hexagonal VGe2 [P6_222] / r²SCAN / unit-cell volume 130.0 Å³ / number of formula units Z 3 / volume per atom 14.44 Å³
orthorhombic CdZnSeTe [Pmm2] / PET-MAD-S 1.6 (machine-learned potential) / unit-cell volume (4 atoms) 114.4 Å³
monoclinic Rb2MgGeTe4 [C2] / r2SCAN+rVV10 / unit-cell volume (16 atoms) 613.4 Å³ / volume per atom 38.34 Å³
monoclinic NiCoScF7 [P2_1/c] / r2SCAN+U / unit-cell volume 888.0 Å³ / number of atoms in the cell 80